DFT results

When Sr2PN in Cm is calculated with PET-OMAD-S (machine-learned potential), the unit-cell volume (16 atoms) is 414.4 Å³ and the volume per atom is 25.90 Å³. We ran PBE on Sn2Pb3Si3 in P3m1 and found that its unit cell volume is 256.8 Å³ and its number of formula units Z is 1. We ran PBE+D3(BJ) on AgCuAu2Sn2 in Immm and found that its unit-cell volume is 230.7 Å³ and its number of atoms in the cell is 12. When TiTe2S in P21/m is calculated with r2SCAN+D3(BJ), the volume of the conventional unit cell is 190.3 Å³ and the number of formula units Z is 2. We ran r2SCAN on ZrPd2Au in I4/mmm and found that its unit cell volume is 133.7 Å³ and its number of formula units Z is 2. We ran PBE+D3(BJ) on WReS2Se2 in P3m1 and found that its unit cell volume is 110.0 Å³ and its number of formula units Z is 1. When FeCoPdNi in P4mm is calculated with EAM (force field), the cell volume (Z = 1) is 48.83 Å³ and the volume per atom is 12.21 Å³. When BN in P-6m2 is calculated with rev-vdW-DF2, the unit cell volume (Z = 2) is 35.35 Å³. We ran r2SCAN on LuYAl2O6 in P-3m1 and found that its unit-cell volume is 114.1 Å³ and its number of atoms in the cell is 10. When PtCoSi in P4/nmm is calculated with PBEsol, the volume of the conventional unit cell is 74.71 Å³, the number of atoms in the cell is 6 and the volume per atom is 12.45 Å³. When Li4Sc3AlSe8 in R-3m is calculated with r2SCAN, the unit cell volume (hexagonal axes) is 970.1 Å³ and the number of atoms in the cell is 48. When Fe8CN in Fm-3m is calculated with r2SCAN+rVV10, the unit cell volume (Z = 4) is 439.1 Å³ and the volume per atom is 10.98 Å³. When AgCd3(H2PO3)8·4H2O in P1 is calculated with r2SCAN+rVV10, the unit cell volume is 645.1 Å³ and the number of atoms in the cell is 64. We ran PET-MAD-S 1.6 (machine-learned potential) on Al4AsPSb2 in P-42m and found that its cell volume V (8 atoms) is 203.3 Å³ and its volume per atom is 25.42 Å³. When Nb3Co3Ge2Si in P-62m is calculated with PET-OMat-S (machine-learned potential), the cell volume V (Z = 1) is 126.9 Å³ and the volume per atom is 14.10 Å³. When NbW3 in Fm-3m is calculated with LDA, the unit cell volume (16 atoms) is 250.8 Å³ and the volume per atom is 15.68 Å³. We ran r2SCAN+U on Sr3Fe2O6 in Cc and found that its unit-cell volume is 646.4 Å³, its number of atoms in the cell is 44 and its volume per atom is 14.69 Å³. We ran r2SCAN+rVV10 on Cs2KP in P63/mmc and found that its unit cell volume (8 atoms) is 324.2 Å³ and its volume per atom is 40.52 Å³. When Ta2NbCN2 in P3m1 is calculated with MACE-MPA-0 (machine-learned potential), the unit-cell volume is 66.44 Å³ and the number of atoms in the cell is 6. We ran r2SCAN on Sr2NiAuSn4 in Amm2 and found that its unit cell volume (Z = 2) is 414.4 Å³. We ran r2SCAN on MnSn8Ge15O48 in P1 and found that its cell volume (72 atoms) is 957.6 Å³ and its volume per atom is 13.30 Å³. When NbW3CoNi3Ge4 in Pm is calculated with PBEsol, the unit cell volume is 160.5 Å³ and the number of atoms in the cell is 12. We ran r2SCAN on Sc4Si3Ge in Cm and found that its volume of the conventional unit cell is 293.1 Å³ and its number of formula units Z is 2. When CsMnBr3 (cesium manganese bromide) in P63/mmc is calculated with r2SCAN (remark: not the ground state), the volume of the unit cell (10 atoms) is 333.5 Å³. When Ir2Co5Ni3 in P3m1 is calculated with r2SCAN, the volume of the conventional unit cell (10 atoms) is 117.1 Å³. We ran PBEsol on Zn2AsN3 in Cmc21 and found that its unit-cell volume is 275.4 Å³, its number of formula units Z is 4 and its volume per atom is 11.47 Å³. When orthorhombic calcium bromide is calculated with vdW-DF-cx, the cell volume V (Z = 2) is 193.5 Å³. When Cu3Ag3Sn4Ge6P12 in R3m is calculated with HSE06, the volume of the conventional unit cell (hexagonal axes, 84 atoms) is 1677 Å³. When Tl2NiRh3F12 in R-3m is calculated with r2SCAN+U, the unit cell volume (hexagonal axes) is 851.6 Å³ and the number of formula units Z is 3. When Zr3InN4 in Pm-3m is calculated with PET-OMAD-S (machine-learned potential), the cell volume is 96.64 Å³ and the number of atoms in the cell is 8. When Lu2Si2O7 in C2/m is calculated with PBEsol, the unit cell volume (22 atoms) is 275.1 Å³. When Ti3CrC in C2/m is calculated with r2SCAN, the volume of the unit cell is 290.2 Å³ and the number of atoms in the cell is 20.